Calculated properties

- Ta3S2 (Aem2, orthorhombic): r²SCAN + spin-orbit coupling (remark: The undoped crystal's own electrons and holes change the coefficient by 10 μV/K or more up to 10²⁰ per cm³ at 300 K, up to 10²⁰ at 600 K and up to 10²¹ at 900 K, and the second set's often at heavier doping and lower temperature too. Those values hang on the overlap, and on giving electrons and holes the same relaxation time. r2SCAN can close a real gap. HSE06 gives these bands no gap) σ/τ (undoped, 300 K) 5.6 ×10¹⁸ per Ω m s, σ/τ (undoped, 600 K) 8.9 ×10¹⁸ per Ω m s, σ/τ (undoped, 900 K) 12 ×10¹⁸ per Ω m s